Calculated properties

When Cs8O3Cl2 (C2/m) is calculated with r²SCAN+rVV10 shifted to the HSE06 gap, the theoretical onset above band gap is 0.49 eV, the onset of direct absorption at 10 per μm is 3.70 eV, the direct absorption at 589 nm is 0.00 per μm and the efficiency of an ideal solar cell 0.5 μm thick by direct absorption is 7.5 %.
We ran r²SCAN shifted to the HSE06 gap on Ag2MnTi2S6 (P-31m) and found that its theoretical onset above band gap is 0.28 eV, its onset of direct absorption at 10 per μm is 1.30 eV, its direct absorption at 589 nm is 29 per μm and its efficiency of an ideal solar cell 0.5 μm thick by direct absorption is 23.2 %.
We ran r²SCAN+U shifted to the HSE06 gap on VMgO3 (Pnma) and found that its theoretical onset above band gap is 0.09 eV, its onset of direct absorption at 10 per μm is 2.75 eV, its direct absorption at 589 nm is 2.4 per μm and its efficiency of an ideal solar cell 0.5 μm thick by direct absorption is 20.4 %.
We ran r²SCAN shifted to the HSE06 gap on RhPdGeO6 (P42nm) and found that its theoretical onset above band gap is 0.06 eV, its onset of direct absorption at 10 per μm is 1.60 eV, its direct absorption at 589 nm is 15 per μm and its efficiency of an ideal solar cell 0.5 μm thick by direct absorption is 29.7 %.
When GaGeSe3 (P-31m) is calculated with r²SCAN+rVV10 shifted to the HSE06 gap, the theoretical onset above band gap is 0.58 eV, the onset of direct absorption at 10 per μm is 2.34 eV, the direct absorption at 589 nm is 2.9 per μm and the efficiency of an ideal solar cell 0.5 μm thick by direct absorption is 16.5 %.
We ran r²SCAN shifted to the HSE06 gap + spin-orbit coupling on ordered W0.75Mo0.25SeS (P3m1) and found that its theoretical onset above band gap is 0.71 eV, its onset of direct absorption at 10 per μm is 2.21 eV, its direct absorption at 589 nm is 6.4 per μm and its efficiency of an ideal solar cell 0.5 μm thick by direct absorption is 14.9 %.
We ran r²SCAN+rVV10 shifted to the HSE06 gap on BiYOS2 (P4/nmm) and found that its theoretical onset above band gap is 0.00 eV, its onset of direct absorption at 10 per μm is 1.65 eV and its efficiency of an ideal solar cell 0.5 μm thick by direct absorption is 32.8 %.
We ran r²SCAN shifted to the HSE06 gap on Sc2Lu4C3S3 (C2/c) and found that its theoretical onset above band gap is 0.61 eV, its onset of direct absorption at 10 per μm is 1.25 eV, its direct absorption at 589 nm is 18 per μm and its efficiency of an ideal solar cell 0.5 μm thick by direct absorption is 8.9 %.
When Ni2CuGe4O12 (P-1) is calculated with r²SCAN+U shifted to the HSE06 gap, the theoretical onset above band gap is 0.04 eV, the onset of direct absorption at 10 per μm is 1.21 eV, the direct absorption at 589 nm is 9.6 per μm and the efficiency of an ideal solar cell 0.5 μm thick by direct absorption is 31.5 %.
We ran r²SCAN shifted to the HSE06 gap on Nb10CaO18 (Pc) and found that its theoretical onset above band gap is 0.20 eV, its onset of direct absorption at 10 per μm is 1.72 eV, its direct absorption at 589 nm is 35 per μm and its efficiency of an ideal solar cell 0.5 μm thick by direct absorption is 24.2 %.
We ran r²SCAN+rVV10 shifted to the HSE06 gap on C14H13NO6 (P-1) and found that its theoretical onset above band gap is 0.03 eV, its onset of direct absorption at 10 per μm is 2.52 eV, its direct absorption at 589 nm is 0.00 per μm and its efficiency of an ideal solar cell 0.5 μm thick by direct absorption is 4.4 %.
We ran r²SCAN shifted to the HSE06 gap on BiSF (P63mc) and found that its theoretical onset above band gap is 0.34 eV, its onset of direct absorption at 10 per μm is 3.09 eV, its direct absorption at 589 nm is 0.00 per μm and its efficiency of an ideal solar cell 0.5 μm thick by direct absorption is 7.3 %.
When CdBaOTe (P63mc) is calculated with r²SCAN+rVV10 shifted to the HSE06 gap, the theoretical onset above band gap is 0.03 eV, the onset of direct absorption at 10 per μm is 3.30 eV, the direct absorption at 589 nm is 0.00 per μm and the efficiency of an ideal solar cell 0.5 μm thick by direct absorption is 10.0 %.
We ran r²SCAN shifted to the HSE06 gap on RuGd2O6 (C2/c) and found that its theoretical onset above band gap is 0.14 eV, its onset of direct absorption at 10 per μm is 2.66 eV, its direct absorption at 589 nm is 0.00 per μm and its efficiency of an ideal solar cell 0.5 μm thick by direct absorption is 15.3 %.
We ran r²SCAN+rVV10 shifted to the HSE06 gap on SnAg2Se2S (Cmc21) and found that its theoretical onset above band gap is 0.09 eV, its onset of direct absorption at 10 per μm is 1.85 eV, its direct absorption at 589 nm is 18 per μm and its efficiency of an ideal solar cell 0.5 μm thick by direct absorption is 24.9 %.
We ran r²SCAN+rVV10 shifted to the HSE06 gap on Pa2Pb3Se8 (C2/m) and found that its theoretical onset above band gap is 0.47 eV, its onset of direct absorption at 10 per μm is 2.50 eV, its direct absorption at 589 nm is 1.9 per μm and its efficiency of an ideal solar cell 0.5 μm thick by direct absorption is 17.2 %.
We ran r²SCAN+rVV10 shifted to the HSE06 gap on NiYRbS3 (P21/m) and found that its theoretical onset above band gap is 0.19 eV, its onset of direct absorption at 10 per μm is 2.30 eV, its direct absorption at 589 nm is 3.8 per μm and its efficiency of an ideal solar cell 0.5 μm thick by direct absorption is 19.9 %.
When Cs3RbMg2Pb2 (Pm) is calculated with r²SCAN shifted to the HSE06 gap, the theoretical onset above band gap is 0.40 eV, the onset of direct absorption at 10 per μm is 1.35 eV, the direct absorption at 589 nm is 66 per μm and the efficiency of an ideal solar cell 0.5 μm thick by direct absorption is 4.8 %.
When TbPm2K3Te6 (C2/m) is calculated with r²SCAN+rVV10 shifted to the HSE06 gap (remark: 4f levels left out), the theoretical onset above band gap is 0.86 eV, the onset of direct absorption at 10 per μm is 2.84 eV, the direct absorption at 589 nm is 0.00 per μm and the efficiency of an ideal solar cell 0.5 μm thick by direct absorption is 5.4 %.
When VK2Cl6 (Pnnm) is calculated with r²SCAN+U+rVV10 shifted to the HSE06 gap, the theoretical onset above band gap is 0.38 eV, the onset of direct absorption at 10 per μm is 3.11 eV, the direct absorption at 589 nm is 0.00 per μm and the efficiency of an ideal solar cell 0.5 μm thick by direct absorption is 7.0 %.
When OsRb2Br6 (I4/mmm) is calculated with r²SCAN+rVV10 shifted to the HSE06 gap, the theoretical onset above band gap is 1.20 eV, the onset of direct absorption at 10 per μm is 2.61 eV, the direct absorption at 589 nm is 0.54 per μm and the efficiency of an ideal solar cell 0.5 μm thick by direct absorption is 8.0 %.
When IrBa3LiO6 (C2/c) is calculated with r²SCAN shifted to the HSE06 gap, the theoretical onset above band gap is 0.04 eV and the onset of direct absorption at 10 per μm is 1.73 eV.
We ran r²SCAN+rVV10 shifted to the HSE06 gap on Ta2Se9 (C2/c) and found that its theoretical onset above band gap is 0.08 eV, its onset of direct absorption at 10 per μm is 2.07 eV, its direct absorption at 589 nm is 11 per μm and its efficiency of an ideal solar cell 0.5 μm thick by direct absorption is 29.8 %.
We ran r²SCAN shifted to the HSE06 gap on Bi2Ge3S6 (C2/m) and found that its theoretical onset above band gap is 0.24 eV, its onset of direct absorption at 10 per μm is 1.94 eV, its direct absorption at 589 nm is 19 per μm and its efficiency of an ideal solar cell 0.5 μm thick by direct absorption is 21.7 %.
We ran r²SCAN shifted to the HSE06 gap on CuF (I41/amd) and found that its theoretical onset above band gap is 0.32 eV, its onset of direct absorption at 10 per μm is 3.22 eV, its direct absorption at 589 nm is 0.00 per μm and its efficiency of an ideal solar cell 0.5 μm thick by direct absorption is 5.4 %.
We ran r²SCAN shifted to the HSE06 gap on HfEr2S5 (Pnma) (remark: 4f levels left out) and found that its theoretical onset above band gap is 0.49 eV, its onset of direct absorption at 10 per μm is 3.28 eV, its direct absorption at 589 nm is 0.075 per μm and its efficiency of an ideal solar cell 0.5 μm thick by direct absorption is 10.7 %.
When UNdH2Br4 (P-6m2) is calculated with r²SCAN+rVV10 shifted to the HSE06 gap (remark: 4f levels left out), the theoretical onset above band gap is 0.05 eV, the onset of direct absorption at 10 per μm is 3.22 eV, the direct absorption at 589 nm is 0.00 per μm and the efficiency of an ideal solar cell 0.5 μm thick by direct absorption is 16.0 %.
We ran r²SCAN shifted to the HSE06 gap on Pu3ScNa4S8 (R-3m) and found that its theoretical onset above band gap is 0.00 eV, its onset of direct absorption at 10 per μm is 2.26 eV, its direct absorption at 589 nm is 0.00 per μm and its efficiency of an ideal solar cell 0.5 μm thick by direct absorption is 20.0 %.
When Y3SbS6 (Cmc21) is calculated with r²SCAN shifted to the HSE06 gap, the theoretical onset above band gap is 0.35 eV, the onset of direct absorption at 10 per μm is 2.11 eV and the efficiency of an ideal solar cell 0.5 μm thick by direct absorption is 19.4 %.
We ran r²SCAN+U shifted to the HSE06 gap on MoY3O7 (C2221) and found that its theoretical onset above band gap is 0.60 eV, its onset of direct absorption at 10 per μm is 3.57 eV, its direct absorption at 589 nm is 3.3 per μm and its efficiency of an ideal solar cell 0.5 μm thick by direct absorption is 11.1 %.
We ran r²SCAN+rVV10 shifted to the HSE06 gap on RaCl4 (C2/m) and found that its theoretical onset above band gap is 0.09 eV, its onset of direct absorption at 10 per μm is 3.93 eV, its direct absorption at 589 nm is 0.00 per μm and its efficiency of an ideal solar cell 0.5 μm thick by direct absorption is 0.1 %.
We ran r²SCAN+rVV10 shifted to the HSE06 gap on PbN2S2 (P212121) and found that its theoretical onset above band gap is 0.30 eV, its onset of direct absorption at 10 per μm is 2.31 eV, its direct absorption at 589 nm is 1.7 per μm and its efficiency of an ideal solar cell 0.5 μm thick by direct absorption is 19.2 %.